DFT results

Compound, Symmetry, System, Method, Result
Mo2WHfTe8, C2, -, rVV10, lowest Γ-point phonon frequency excluding acoustic modes (imaginary reported as negative) 53.32 cm^-1
IrF3, R-3c, interstitial H, r2SCAN with HSE06 band edges, (-/+) defect level above the top of the valence band 1.52 eV; (-/+) defect level below the bottom of the conduction band 1.70 eV
Ir8Fe, I4/mmm, -, r2SCAN + spin-orbit coupling, MAE/V 10.4 MJ/m³; magneto-crystalline anisotropy energy E_MCA 8.1 meV per magnetic atom; total spin magnetisation (μ₀M_spin) 0.18 T
CoFeZr, Imma, -, r2SCAN, net magnetic moment μ 0.93 Bohr magnetons per atom
Y8GeAs3Te3, R-3m, -, r2SCAN+rVV10, average Bader volume of Y 19.4 Å^3; average Bader volume of Ge 34.6 Å^3; average Bader volume of As 35.0 Å^3; average Bader volume of Te 41.2 Å^3
MnKFrBr4, P2_1/m, -, r2SCAN+U+rVV10, mean Mn spin magnetic moment including the spin polarization it induces 5 μ_B
"Pmn21 Cu2HgSiS4(110) on Pmc21 AlGaN2(110) [wurtzite (10-10)], fit 2", -, -, r2SCAN+rVV10, ideal work of separation 0.848 J/m²; shortest interatomic distance across the interface 1.98 Å; interface dipole potential 0.696 eV
FeYB, P4/nmm, -, r2SCAN+rVV10, E_form -0.32 eV per atom
Ru3YbBa4O12, Cm, at 600 K, r2SCAN, lattice thermal conductivity along the a axis within a single 100 nm grain 1.1 W/mK; lattice thermal conductivity along the b axis within a single 100 nm grain 1.1 W/mK; c-axis κ_ph within one 100 nm crystallite 1.2 W/mK
TiSe3, P2_1/m, at 600 K, r2SCAN+rVV10, cutoff frequency for 50% of the phonon heat transport 51 cm^-1; cutoff frequency for 90% of the phonon heat transport 112 cm^-1
MnNaGeF5, C2/c, -, r2SCAN+U, E_hull 172 meV per atom; crystal density 3.34 g cm⁻³
Hf3B4, Immm, -, PBEsol + spin-orbit coupling, phonon cutoff energy 92 meV
CdPdZr4, P4/mmm, -, PBEsol, calculated band gap E_g 0.00 eV
Li3NaK8Sb4, Imm2, -, PET-MAD-S 1.6 (machine-learned potential), E_form -0.60 eV per atom
SiSeS, Cmmm, -, r2SCAN and r2SCAN+rVV10, ε_inf 4.70; ionic permittivity 1.09; optical index n 2.17; optical birefringence 0.476; sub-bandgap reflectance 0.136; electronic polarizability α_e 9.80 Å³ per formula unit
Sr6GeO8, Fm-3m, -, r2SCAN, Fröhlich coupling constant α for electrons 2.13; E_b (electron polaron) 131 meV; conduction-band polaron mass 0.61 m_0; α_h 4.67; binding energy E_pol of a hole polaron 298 meV